Simulation summary

Hg2CdTe2Se (Cmc21) by r2SCAN with spin–orbit coupling (remark: The undoped crystal's own electrons and holes change the coefficient by 10 μV/K or more up to 10¹⁹ per cm³ at 300 K, up to 10²⁰ at 600 K and up to 10²⁰ at 900 K, and the second set's often at heavier doping and lower temperature too. Those values, of which some even have their sign reversed, hang on the gap, and on giving electrons and holes the same relaxation time. r2SCAN can close a real gap. HSE06 gives these bands a gap of 0.25 eV) → intrinsic a-axis conductivity normalised by the relaxation time τ at 300 K 0.52 ×10¹⁸ per Ω m s, intrinsic a-axis conductivity normalised by the relaxation time τ at 600 K 1.3 ×10¹⁸ per Ω m s, intrinsic a-axis conductivity normalised by the relaxation time τ at 900 K 2.4 ×10¹⁸ per Ω m s, intrinsic σ/τ along b at 300 K 0.45 ×10¹⁸ per Ω m s, intrinsic σ/τ along b at 600 K 1.2 ×10¹⁸ per Ω m s, intrinsic σ/τ along b at 900 K 2.2 ×10¹⁸ per Ω m s
α-TiNI (Pmmn) by r2SCAN with spin–orbit coupling (remark: The undoped crystal's own electrons and holes change the coefficient by 10 μV/K or more up to 10¹⁹ per cm³ at 300 K, up to 10²⁰ at 600 K and up to 10²⁰ at 900 K, and the second set's often at heavier doping and lower temperature too. Those values, of which some even have their sign reversed, hang on the gap, and on giving electrons and holes the same relaxation time. r2SCAN usually makes a gap too narrow. HSE06 gives these bands a gap of 0.47 eV) → undoped electrical conductivity over relaxation time along the c axis at 300 K 0.11 ×10¹⁸ per Ω m s, undoped electrical conductivity over relaxation time along the c axis at 600 K 0.30 ×10¹⁸ per Ω m s, undoped electrical conductivity over relaxation time along the c axis at 900 K 0.47 ×10¹⁸ per Ω m s
Sc2Te3 (P21/m) by r2SCAN with spin–orbit coupling (remark: The undoped crystal's own electrons and holes change the coefficient by 10 μV/K or more up to 10¹⁸ per cm³ at 300 K, up to 10¹⁹ at 600 K and up to 10²⁰ at 900 K, and the second set's often at heavier doping and lower temperature too. Those values hang on the gap, and on giving electrons and holes the same relaxation time. r2SCAN usually makes a gap too narrow. HSE06 gives these bands a gap of 0.56 eV) → σ/τ in the direction of maximum conductivity at zero doping and T = 300 K 0.042 ×10¹⁸ per Ω m s, σ/τ in the direction of maximum conductivity at zero doping and T = 600 K 0.92 ×10¹⁸ per Ω m s, σ/τ in the direction of maximum conductivity at zero doping and T = 900 K 3.4 ×10¹⁸ per Ω m s, second-largest eigenvalue of the σ/τ tensor at zero doping and 300 K 0.035 ×10¹⁸ per Ω m s, second-largest eigenvalue of the σ/τ tensor at zero doping and 600 K 0.87 ×10¹⁸ per Ω m s, second-largest eigenvalue of the σ/τ tensor at zero doping and 900 K 3.2 ×10¹⁸ per Ω m s
BaLaCuSe3 (Cmcm) by r2SCAN with spin–orbit coupling → ratio of electrical conductivity to relaxation time at 900 K without doping 0.0012 ×10¹⁸ per Ω m s
SrPdF4 (I4/mcm) by r2SCAN with spin–orbit coupling (remark: The undoped crystal's own electrons and holes change the coefficient by 10 μV/K or more up to 10¹⁸ per cm³ at 900 K, and the second set's often at heavier doping and lower temperature too. Those values hang on the gap, and on giving electrons and holes the same relaxation time. r2SCAN usually makes a gap too narrow. HSE06 gives these bands a gap of 3.58 eV; The holes are so heavy that they may hop rather than move in bands, which the calculation assumes) → ratio of electrical conductivity to relaxation time at 900 K without doping 0.00063 ×10¹⁸ per Ω m s
InAsSe (Pnma) by r2SCAN with spin–orbit coupling (remark: The undoped crystal's own electrons and holes change the coefficient by 10 μV/K or more up to 10¹⁸ per cm³ at 900 K, and the second set's often at heavier doping and lower temperature too. Those values hang on the gap, and on giving electrons and holes the same relaxation time. r2SCAN usually makes a gap too narrow. HSE06 gives these bands a gap of 1.22 eV) → intrinsic σ/τ along b at 600 K 0.0016 ×10¹⁸ per Ω m s, intrinsic σ/τ along b at 900 K 0.065 ×10¹⁸ per Ω m s, undoped electrical conductivity over relaxation time along the c axis at 600 K 0.0011 ×10¹⁸ per Ω m s, undoped electrical conductivity over relaxation time along the c axis at 900 K 0.037 ×10¹⁸ per Ω m s
BaAg2GeSe4 (I222) by HSE06 with spin–orbit coupling → intrinsic a-axis conductivity normalised by the relaxation time τ at 600 K 0.00038 ×10¹⁸ per Ω m s, intrinsic a-axis conductivity normalised by the relaxation time τ at 900 K 0.015 ×10¹⁸ per Ω m s, intrinsic σ/τ along b at 600 K 0.00034 ×10¹⁸ per Ω m s, intrinsic σ/τ along b at 900 K 0.013 ×10¹⁸ per Ω m s, undoped electrical conductivity over relaxation time along the c axis at 600 K 0.00027 ×10¹⁸ per Ω m s, undoped electrical conductivity over relaxation time along the c axis at 900 K 0.010 ×10¹⁸ per Ω m s
LiSrAs (Pnma) by HSE06 with spin–orbit coupling → ratio of electrical conductivity to relaxation time at 900 K without doping 0.00019 ×10¹⁸ per Ω m s
δ′-NbN (P63/mmc) by r2SCAN with spin–orbit coupling (remark: The undoped crystal's own electrons and holes change the coefficient by 10 μV/K or more up to 10²¹ per cm³ at 300 K, up to 10²¹ at 600 K and up to 10²¹ at 900 K, and the second set's often at heavier doping and lower temperature too. Those values hang on the overlap, and on giving electrons and holes the same relaxation time. r2SCAN can close a real gap. HSE06 gives these bands no gap) → ratio of electrical conductivity to relaxation time at 300 K without doping 200 ×10¹⁸ per Ω m s, ratio of electrical conductivity to relaxation time at 600 K without doping 200 ×10¹⁸ per Ω m s, ratio of electrical conductivity to relaxation time at 900 K without doping 200 ×10¹⁸ per Ω m s
TaMoN (P4/nmm) by r2SCAN with spin–orbit coupling (remark: The undoped crystal's own electrons and holes change the coefficient by 10 μV/K or more up to 10²¹ per cm³ at 300 K, up to 10²¹ at 600 K and up to 10²¹ at 900 K, and the second set's often at heavier doping and lower temperature too. Those values hang on the overlap, and on giving electrons and holes the same relaxation time. r2SCAN can close a real gap. HSE06 gives these bands no gap) → ratio of electrical conductivity to relaxation time at 300 K without doping 600 ×10¹⁸ per Ω m s, ratio of electrical conductivity to relaxation time at 600 K without doping 590 ×10¹⁸ per Ω m s, ratio of electrical conductivity to relaxation time at 900 K without doping 580 ×10¹⁸ per Ω m s
Ba4As2S (I-42d) by HSE06 with spin–orbit coupling → intrinsic a-axis conductivity normalised by the relaxation time τ at 900 K 0.00016 ×10¹⁸ per Ω m s, undoped electrical conductivity over relaxation time along the c axis at 900 K 0.00019 ×10¹⁸ per Ω m s
AgHg2GaS4 (I-42m) by HSE06 with spin–orbit coupling → ratio of electrical conductivity to relaxation time at 900 K without doping 0.0052 ×10¹⁸ per Ω m s
InTiF5 (Immm) by r2SCAN+U with spin–orbit coupling → intrinsic a-axis conductivity normalised by the relaxation time τ at 900 K 0.0010 ×10¹⁸ per Ω m s, intrinsic σ/τ along b at 900 K 9.3e-05 ×10¹⁸ per Ω m s, undoped electrical conductivity over relaxation time along the c axis at 900 K 0.00033 ×10¹⁸ per Ω m s
Ba2CaIn2As4 (C2/m) by HSE06 with spin–orbit coupling → ratio of electrical conductivity to relaxation time at 600 K without doping 0.0052 ×10¹⁸ per Ω m s, ratio of electrical conductivity to relaxation time at 900 K without doping 0.11 ×10¹⁸ per Ω m s
RhV3O9 (C2/c) by r2SCAN with spin–orbit coupling (remark: The undoped crystal's own electrons and holes change the coefficient by 10 μV/K or more up to 10¹⁹ per cm³ at 900 K, and the second set's often at heavier doping and lower temperature too. Those values, of which some even have their sign reversed, hang on the gap, and on giving electrons and holes the same relaxation time. r2SCAN usually makes a gap too narrow. HSE06 gives these bands a gap of 2.19 eV) → ratio of electrical conductivity to relaxation time at 600 K without doping 0.00084 ×10¹⁸ per Ω m s, ratio of electrical conductivity to relaxation time at 900 K without doping 0.029 ×10¹⁸ per Ω m s
TaPtAl (F-43m) by r2SCAN with spin–orbit coupling (remark: The undoped crystal's own electrons and holes change the coefficient by 10 μV/K or more up to 10¹⁸ per cm³ at 600 K and up to 10¹⁹ at 900 K, and the second set's often at heavier doping and lower temperature too. Those values hang on the gap, and on giving electrons and holes the same relaxation time. HSE06 gives these bands a gap of 1.12 eV) → ratio of electrical conductivity to relaxation time at 600 K without doping 0.014 ×10¹⁸ per Ω m s, ratio of electrical conductivity to relaxation time at 900 K without doping 0.24 ×10¹⁸ per Ω m s
GeAsP (P21) by HSE06 with spin–orbit coupling → σ/τ in the direction of maximum conductivity at zero doping and T = 900 K 0.0023 ×10¹⁸ per Ω m s, second-largest eigenvalue of the σ/τ tensor at zero doping and 900 K 0.0016 ×10¹⁸ per Ω m s, smallest eigenvalue of the σ/τ tensor at zero doping and 900 K 0.0014 ×10¹⁸ per Ω m s
pyrite-type SiP2 by r2SCAN with spin–orbit coupling (remark: The undoped crystal's own electrons and holes change the coefficient by 10 μV/K or more up to 10²¹ per cm³ at 300 K, up to 10²¹ at 600 K and up to 10²¹ at 900 K, and the second set's often at heavier doping and lower temperature too. Those values hang on the overlap, and on giving electrons and holes the same relaxation time. r2SCAN can close a real gap. HSE06 gives these bands no gap) → ratio of electrical conductivity to relaxation time at 300 K without doping 160 ×10¹⁸ per Ω m s, ratio of electrical conductivity to relaxation time at 600 K without doping 160 ×10¹⁸ per Ω m s, ratio of electrical conductivity to relaxation time at 900 K without doping 160 ×10¹⁸ per Ω m s
WMoSe3S (P-6m2) by HSE06 with spin–orbit coupling → intrinsic a-axis conductivity normalised by the relaxation time τ at 600 K 0.0029 ×10¹⁸ per Ω m s, intrinsic a-axis conductivity normalised by the relaxation time τ at 900 K 0.060 ×10¹⁸ per Ω m s
Ca2ZnSb2 (Cmc21) by HSE06 with spin–orbit coupling → ratio of electrical conductivity to relaxation time at 300 K without doping 8.9e-05 ×10¹⁸ per Ω m s, ratio of electrical conductivity to relaxation time at 600 K without doping 0.027 ×10¹⁸ per Ω m s, ratio of electrical conductivity to relaxation time at 900 K without doping 0.24 ×10¹⁸ per Ω m s
HfSiTe (P4/nmm) by r2SCAN with spin–orbit coupling (remark: The undoped crystal's own electrons and holes change the coefficient by 10 μV/K or more up to 10²¹ per cm³ at 300 K, up to 10²¹ at 600 K and up to 10²¹ at 900 K, and the second set's often at heavier doping and lower temperature too. Those values, of which some even have their sign reversed, hang on the overlap, and on giving electrons and holes the same relaxation time. r2SCAN can close a real gap. HSE06 gives these bands no gap) → intrinsic a-axis conductivity normalised by the relaxation time τ at 300 K 360 ×10¹⁸ per Ω m s, intrinsic a-axis conductivity normalised by the relaxation time τ at 600 K 360 ×10¹⁸ per Ω m s, intrinsic a-axis conductivity normalised by the relaxation time τ at 900 K 350 ×10¹⁸ per Ω m s, undoped electrical conductivity over relaxation time along the c axis at 300 K 31 ×10¹⁸ per Ω m s, undoped electrical conductivity over relaxation time along the c axis at 600 K 31 ×10¹⁸ per Ω m s, undoped electrical conductivity over relaxation time along the c axis at 900 K 31 ×10¹⁸ per Ω m s
In2Te2Se (I41md) by HSE06 with spin–orbit coupling → intrinsic a-axis conductivity normalised by the relaxation time τ at 900 K 0.00013 ×10¹⁸ per Ω m s, undoped electrical conductivity over relaxation time along the c axis at 900 K 5.4e-05 ×10¹⁸ per Ω m s
MoAlB MAB phase by HSE06 with spin–orbit coupling → undoped electrical conductivity over relaxation time along the c axis at 300 K 190 ×10¹⁸ per Ω m s, undoped electrical conductivity over relaxation time along the c axis at 600 K 190 ×10¹⁸ per Ω m s, undoped electrical conductivity over relaxation time along the c axis at 900 K 190 ×10¹⁸ per Ω m s
CuAlHfS4 (Imma) by r2SCAN with spin–orbit coupling (remark: The undoped crystal's own electrons and holes change the coefficient by 10 μV/K or more up to 10¹⁹ per cm³ at 600 K and up to 10²⁰ at 900 K, and the second set's often at heavier doping and lower temperature too. Those values, of which some even have their sign reversed, hang on the gap, and on giving electrons and holes the same relaxation time. r2SCAN usually makes a gap too narrow. HSE06 gives these bands a gap of 1.08 eV) → intrinsic a-axis conductivity normalised by the relaxation time τ at 300 K 0.0016 ×10¹⁸ per Ω m s, intrinsic a-axis conductivity normalised by the relaxation time τ at 600 K 0.19 ×10¹⁸ per Ω m s, intrinsic a-axis conductivity normalised by the relaxation time τ at 900 K 1.2 ×10¹⁸ per Ω m s, intrinsic σ/τ along b at 300 K 0.00072 ×10¹⁸ per Ω m s, intrinsic σ/τ along b at 600 K 0.094 ×10¹⁸ per Ω m s, intrinsic σ/τ along b at 900 K 0.64 ×10¹⁸ per Ω m s
orthorhombic antiperovskite Ca3GeO (Pnma) by HSE06 with spin–orbit coupling → intrinsic a-axis conductivity normalised by the relaxation time τ at 300 K 4.3e-06 ×10¹⁸ per Ω m s, intrinsic a-axis conductivity normalised by the relaxation time τ at 600 K 0.0075 ×10¹⁸ per Ω m s, intrinsic a-axis conductivity normalised by the relaxation time τ at 900 K 0.12 ×10¹⁸ per Ω m s, intrinsic σ/τ along b at 900 K 0.12 ×10¹⁸ per Ω m s
Mg2Rh5GaB2 (P4/mbm) by r2SCAN with spin–orbit coupling (remark: The undoped crystal's own electrons and holes change the coefficient by 10 μV/K or more up to 10²¹ per cm³ at 300 K, up to 10²¹ at 600 K and up to 10²¹ at 900 K, and the second set's often at heavier doping and lower temperature too. Those values hang on the overlap, and on giving electrons and holes the same relaxation time. r2SCAN can close a real gap) → intrinsic a-axis conductivity normalised by the relaxation time τ at 300 K 200 ×10¹⁸ per Ω m s, intrinsic a-axis conductivity normalised by the relaxation time τ at 600 K 200 ×10¹⁸ per Ω m s, intrinsic a-axis conductivity normalised by the relaxation time τ at 900 K 190 ×10¹⁸ per Ω m s, undoped electrical conductivity over relaxation time along the c axis at 300 K 560 ×10¹⁸ per Ω m s, undoped electrical conductivity over relaxation time along the c axis at 600 K 570 ×10¹⁸ per Ω m s, undoped electrical conductivity over relaxation time along the c axis at 900 K 570 ×10¹⁸ per Ω m s
SrAgScTe3 (P21/m) by r2SCAN with spin–orbit coupling (remark: The undoped crystal's own electrons and holes change the coefficient by 10 μV/K or more up to 10¹⁸ per cm³ at 600 K and up to 10¹⁹ at 900 K, and the second set's often at heavier doping and lower temperature too. Those values hang on the gap, and on giving electrons and holes the same relaxation time. r2SCAN usually makes a gap too narrow. HSE06 gives these bands a gap of 0.81 eV) → smallest eigenvalue of the σ/τ tensor at zero doping and 300 K 8.7e-05 ×10¹⁸ per Ω m s, smallest eigenvalue of the σ/τ tensor at zero doping and 600 K 0.018 ×10¹⁸ per Ω m s, smallest eigenvalue of the σ/τ tensor at zero doping and 900 K 0.13 ×10¹⁸ per Ω m s
Bi2Pt2O7 pyrochlore by r2SCAN with spin–orbit coupling (remark: The undoped crystal's own electrons and holes change the coefficient by 10 μV/K or more up to 10¹⁸ per cm³ at 600 K and up to 10¹⁹ at 900 K, and the second set's often at heavier doping and lower temperature too. Those values hang on the gap, and on giving electrons and holes the same relaxation time. r2SCAN usually makes a gap too narrow. HSE06 gives these bands a gap of 1.83 eV) → ratio of electrical conductivity to relaxation time at 600 K without doping 0.0065 ×10¹⁸ per Ω m s, ratio of electrical conductivity to relaxation time at 900 K without doping 0.13 ×10¹⁸ per Ω m s
stannite-type Cu2HgSnTe4 by r2SCAN with spin–orbit coupling (remark: The undoped crystal's own electrons and holes change the coefficient by 10 μV/K or more up to 10²⁰ per cm³ at 300 K, up to 10²⁰ at 600 K and up to 10²⁰ at 900 K, and the second set's often at heavier doping and lower temperature too. Those values, of which some even have their sign reversed, hang on the overlap, and on giving electrons and holes the same relaxation time. r2SCAN can close a real gap. HSE06 gives these bands a gap of 0.19 eV) → ratio of electrical conductivity to relaxation time at 300 K without doping 8.3 ×10¹⁸ per Ω m s, ratio of electrical conductivity to relaxation time at 600 K without doping 10 ×10¹⁸ per Ω m s, ratio of electrical conductivity to relaxation time at 900 K without doping 13 ×10¹⁸ per Ω m s
TaRhGe (Pnma) by r2SCAN with spin–orbit coupling (remark: The undoped crystal's own electrons and holes change the coefficient by 10 μV/K or more up to 10²¹ per cm³ at 300 K, up to 10²¹ at 600 K and up to 10²¹ at 900 K, and the second set's often at heavier doping and lower temperature too. Those values hang on the overlap, and on giving electrons and holes the same relaxation time. HSE06 gives these bands no gap) → undoped electrical conductivity over relaxation time along the c axis at 300 K 28 ×10¹⁸ per Ω m s, undoped electrical conductivity over relaxation time along the c axis at 600 K 30 ×10¹⁸ per Ω m s, undoped electrical conductivity over relaxation time along the c axis at 900 K 33 ×10¹⁸ per Ω m s
Hf2CuGe4 (Cmcm) by r2SCAN with spin–orbit coupling (remark: The undoped crystal's own electrons and holes change the coefficient by 10 μV/K or more up to 10²¹ per cm³ at 300 K, up to 10²¹ at 600 K and up to 10²¹ at 900 K, and the second set's often at heavier doping and lower temperature too. Those values hang on the overlap, and on giving electrons and holes the same relaxation time) → intrinsic a-axis conductivity normalised by the relaxation time τ at 300 K 320 ×10¹⁸ per Ω m s, intrinsic a-axis conductivity normalised by the relaxation time τ at 600 K 310 ×10¹⁸ per Ω m s, intrinsic a-axis conductivity normalised by the relaxation time τ at 900 K 310 ×10¹⁸ per Ω m s, intrinsic σ/τ along b at 300 K 98 ×10¹⁸ per Ω m s, intrinsic σ/τ along b at 600 K 91 ×10¹⁸ per Ω m s, intrinsic σ/τ along b at 900 K 86 ×10¹⁸ per Ω m s
LaZnPO (P4/nmm) by r2SCAN with spin–orbit coupling (remark: The undoped crystal's own electrons and holes change the coefficient by 10 μV/K or more up to 10¹⁸ per cm³ at 900 K, and the second set's often at heavier doping and lower temperature too. Those values hang on the gap, and on giving electrons and holes the same relaxation time. r2SCAN usually makes a gap too narrow. HSE06 gives these bands a gap of 1.40 eV) → intrinsic a-axis conductivity normalised by the relaxation time τ at 600 K 0.0015 ×10¹⁸ per Ω m s, intrinsic a-axis conductivity normalised by the relaxation time τ at 900 K 0.050 ×10¹⁸ per Ω m s, undoped electrical conductivity over relaxation time along the c axis at 600 K 0.00023 ×10¹⁸ per Ω m s, undoped electrical conductivity over relaxation time along the c axis at 900 K 0.0067 ×10¹⁸ per Ω m s